Computed values

| crystal | symmetry | method | result |
|---|---|---|---|
| Li1 S1 Tl1 | Pnma | HSE06+D3 | volume of the conventional unit cell (12 atoms) 234.5 Å³; volume per atom 19.54 Å³ |
| Ba1 Cu3 Ni2 | P6/mmm | r2SCAN | volume of the conventional unit cell 93.54 Å³; number of formula units Z 1; volume per atom 15.59 Å³ |